Simulation summary

Within r2SCAN, harmonic, at constant volume, CuZnS2 (R3m) is found to have a harmonic heat capacity CV at 298 K (r2SCAN) of 90.4 J/(mol K).
amorphous (ZrO2)0.969(Al2O3)0.031 was studied in r2SCAN+rVV10 (remark: a learned potential made the glass), where its vibrational entropy (300 K) equals 2.21 k_B per atom and its vibrational zero-point energy equals 69.4 meV atom⁻¹.
Within PBEsol+DMFT, Ca2Co2N3 (C2/m) (at a pressure of 5 GPa) is found to have a linear specific heat coefficient γ of 19.411 mJ/(mol K²).
NdNiC2 (Amm2) was studied in PBEsol+DMFT at 600 K with a fixed double counting (remark: 4f levels left out), where its DMFT magnetic-ion character of the band-edge states (lesser of the two edge values, 0 if there is no gap or a broad band defines it) equals 0.00 % and its electronic heat capacity coefficient by DMFT equals 4.84 mJ/(mol K²).
Within DFT-r2SCAN, Na3Ce2PaS6 (C2/m) is found to have an E above hull of 32 meV atom⁻¹, an atomisation energy per atom of 4.89 eV per atom, a DOS at the Fermi level of 0.50 per eV per atom, a bare linear specific-heat coefficient γb of 14.2 mJ/(mol K²), a density ρ of 4.37 g/cm³ and a formation energy with SOC of -1.931 eV per atom.
Within PBEsol+DMFT, MoCo4 (I4/m) is found to have a linear specific heat coefficient γ of 51.45 mJ/(mol K²).
MnCuAu2 (Fm-3m) was studied in DFT-r2SCAN, where its E above hull equals 36 meV atom⁻¹, its atomisation energy per atom equals 3.68 eV per atom, its DOS at the Fermi level equals 0.30 per eV per atom, its bare linear specific-heat coefficient γb equals 2.80 mJ/(mol K²), its density ρ equals 13.73 g/cm³ and its formation energy with SOC equals -0.200 eV per atom.
TiGa2Al (I-4m2) was studied in PBEsol+DMFT, where its linear specific heat coefficient γ equals 3.772 mJ/(mol K²).
Within a learned potential, harmonic, at constant volume, without any electrons' part, on a structure that the potential relaxed and DFT didn't, Rb2BaCu (P-3m1) is found to have a harmonic vibrational heat capacity at T = 298 K using a machine-learning force field (MLFF) of 98.8 J/(mol K).
Ti2TaSe6 (C2/m) was studied in r2SCAN+rVV10, where its E above hull equals 9 meV atom⁻¹, its atomisation energy per atom equals 4.99 eV per atom, its DOS at the Fermi level equals 0.37 per eV per atom, its bare linear specific-heat coefficient γb equals 7.83 mJ/(mol K²), its density ρ equals 6.11 g/cm³ and its formation energy with SOC equals -1.173 eV per atom.
layered lithium chromite (LiCrO2) (R-3m) was studied in harmonic phonons (r2SCAN+U, with PBEsol+U's Born charges), where its lowest phonon frequency ω_min in r2SCAN+U (negative if imaginary, otherwise set to 0) equals 0 cm⁻¹, its highest lattice vibrational frequency from r2SCAN with a Hubbard U correction equals 692 cm⁻¹, its r²SCAN+U mean phonon frequency ⟨ω⟩ equals 401 cm⁻¹, its ratio of upper to lower edge of the lowest phonon band gap (r2SCAN+U, 1 if no gap) equals 1, its zero-point vibrational energy (ZPVE) calculated with r2SCAN+U equals 74.6 meV atom⁻¹ and its vibrational entropy at 298 K (r2SCAN+U) equals 56.4 J/(mol K).
Y2CO (C2/c) was studied in DFT-r2SCAN, where its E above hull equals 0.0 meV atom⁻¹, its atomisation energy per atom equals 6.63 eV per atom, its DOS at the Fermi level equals 0.04 per eV per atom, its bare linear specific-heat coefficient γb equals 0.40 mJ/(mol K²) and its density ρ equals 5.59 g/cm³.
Within DFT-r2SCAN, TiCo4Al3 (I4/mmm) is found to have an E above hull of 14 meV atom⁻¹, an atomisation energy per atom of 4.85 eV per atom, a DOS at the Fermi level of 0.25 per eV per atom, a bare linear specific-heat coefficient γb of 4.80 mJ/(mol K²) and a density ρ of 6.39 g/cm³.
Hf4Co2In4Sn (P2/m) was studied in DFT-r2SCAN, where its E above hull equals 15 meV atom⁻¹, its atomisation energy per atom equals 4.68 eV per atom, its DOS at the Fermi level equals 0.37 per eV per atom, its bare linear specific-heat coefficient γb equals 9.7 mJ/(mol K²), its density ρ equals 10.71 g/cm³ and its formation energy with SOC equals -0.338 eV per atom.
Within PBEsol+DMFT, ZrPtNi4 (F-43m) is found to have a linear specific heat coefficient γ of 23.562 mJ/(mol K²).
Sc3CoAu2 (P4/mmm) was studied in PBEsol+DMFT, where its linear specific heat coefficient γ equals 12.168 mJ/(mol K²).
TaMn4Ga (F-43m) was studied in DFT-r2SCAN, where its E above hull equals 158 meV atom⁻¹, its atomisation energy per atom equals 3.95 eV per atom, its DOS at the Fermi level equals 0.73 per eV per atom, its bare linear specific-heat coefficient γb equals 10.32 mJ/(mol K²), its density ρ equals 9.79 g/cm³ and its formation energy with SOC equals -0.001 eV per atom.
HgCd2Te2Se (Cmc2_1) was studied in r2SCAN+rVV10, harmonic, where its ω_max (r2SCAN) equals 195 cm⁻¹, its harmonic vibrational entropy at 298 K from r2SCAN equals 292.8 J/(mol K), its softest unstable phonon frequency calculated with the r2SCAN functional (negative, or 0 if there is none) equals 0 cm⁻¹, its square root of the one-axis MSD of tellurium atoms at 0 K calculated with the r²SCAN functional equals 0.0435 angstrom, its Te phonon band center from r2SCAN equals 108 cm⁻¹ and its Te-sublattice mean force constant at the r2SCAN level equals 105 N/m.
Within r2SCAN+rVV10, Nb2WSe2S4 (Cm) is found to have an E above hull of 37 meV atom⁻¹, an atomisation energy per atom of 5.43 eV per atom, a DOS at the Fermi level of 0.60 per eV per atom, a bare linear specific-heat coefficient γb of 12.69 mJ/(mol K²), a density ρ of 6.07 g/cm³ and a formation energy with SOC of -1.014 eV per atom.
Within r2SCAN+rVV10, amorphous (ZnO)0.625(SnO2)0.239(Ga2O3)0.074(Al2O3)0.062 (remark: a learned potential made the glass) is found to have a vibrational entropy (300 K) of 2.51 k_B per atom and a vibrational zero-point energy of 66.1 meV atom⁻¹.
Within DFT-r2SCAN, CaCTeO5 (Pbca) is found to have a 50 K vibrational entropy of 11.2 J/(mol K), a 100 K vibrational entropy of 42.4 J/(mol K), a 200 K vibrational entropy of 104.0 J/(mol K), a 298 K vibrational entropy of 154.4 J/(mol K), a 600 K vibrational entropy of 263.2 J/(mol K) and a 1000 K vibrational entropy of 356.0 J/(mol K).
Within DFT-r2SCAN, CaNbO3 (R3c) is found to have an E above hull of 84 meV atom⁻¹, an atomisation energy per atom of 6.44 eV per atom, a DOS at the Fermi level of 0.32 per eV per atom, a bare linear specific-heat coefficient γb of 3.75 mJ/(mol K²) and a density ρ of 4.84 g/cm³.
Hf3TaRh2 (P4/mmm) was studied in DFT-r2SCAN, where its E above hull equals 30 meV atom⁻¹, its atomisation energy per atom equals 6.93 eV per atom, its DOS at the Fermi level equals 0.57 per eV per atom, its bare linear specific-heat coefficient γb equals 8.04 mJ/(mol K²), its density ρ equals 14.16 g/cm³ and its formation energy with SOC equals -0.614 eV per atom.
Within r2SCAN+U, PbCoTc2O8 (C2/m) is found to have an E above hull of 103 meV atom⁻¹, a DOS at the Fermi level of 0.39 per eV per atom, a bare linear specific-heat coefficient γb of 11.0 mJ/(mol K²), a density ρ of 5.22 g/cm³ and a formation energy with SOC of -1.461 eV per atom.
Within r2SCAN+rVV10, RbMnPaSe3 (Cmcm) is found to have an E above hull of 16 meV atom⁻¹, an atomisation energy per atom of 4.60 eV per atom, a DOS at the Fermi level of 0.14 per eV per atom, a bare linear specific-heat coefficient γb of 1.92 mJ/(mol K²), a density ρ of 5.92 g/cm³ and a formation energy with SOC of -1.383 eV per atom.
TiCu4Zn (Pmmm) was studied in DFT-r2SCAN, where its E above hull equals 59 meV atom⁻¹, its atomisation energy per atom equals 3.69 eV per atom, its DOS at the Fermi level equals 0.47 per eV per atom, its bare linear specific-heat coefficient γb equals 6.60 mJ/(mol K²) and its density ρ equals 8.07 g/cm³.
Ca2Al(SO4)2ClF2·4H2O (I4/m) was studied in DFT-r2SCAN, where its 50 K vibrational entropy equals 36 J/(mol K), its 100 K vibrational entropy equals 126 J/(mol K), its 200 K vibrational entropy equals 297 J/(mol K), its 298 K vibrational entropy equals 442 J/(mol K), its 600 K vibrational entropy equals 773 J/(mol K) and its 1000 K vibrational entropy equals 1067 J/(mol K).
BaSrCuO3 (C2/m) was studied in DFT-r2SCAN, where its 50 K vibrational entropy equals 12.0 J/(mol K), its 100 K vibrational entropy equals 44.4 J/(mol K), its 200 K vibrational entropy equals 108.6 J/(mol K), its 298 K vibrational entropy equals 157.8 J/(mol K), its 600 K vibrational entropy equals 254.4 J/(mol K) and its 1000 K vibrational entropy equals 329.4 J/(mol K).
Zn3Ga2Al2 (P-1) was studied in DFT-r2SCAN, where its E above hull equals 94 meV atom⁻¹, its atomisation energy per atom equals 2.37 eV per atom, its DOS at the Fermi level equals 0.32 per eV per atom, its bare linear specific-heat coefficient γb equals 5.25 mJ/(mol K²) and its density ρ equals 5.47 g/cm³.
Ta3Ni2 (I4/mmm) was studied in PBEsol+DMFT, where its linear specific heat coefficient γ equals 9.105 mJ/(mol K²).
Within DFT-r2SCAN, Sm3Rh4Ge13 (Pm-3n) is found to have an E above hull of 84 meV atom⁻¹, a DOS at the Fermi level of 0.27 per eV per atom, a bare linear specific-heat coefficient γb of 12.8 mJ/(mol K²) and a density ρ of 8.18 g/cm³.
LaCu3Zn2 (Cmmm) was studied in DFT-r2SCAN, where its E above hull equals 0.0 meV atom⁻¹, its atomisation energy per atom equals 3.35 eV per atom, its DOS at the Fermi level equals 0.52 per eV per atom, its bare linear specific-heat coefficient γb equals 7.32 mJ/(mol K²) and its density ρ equals 7.75 g/cm³.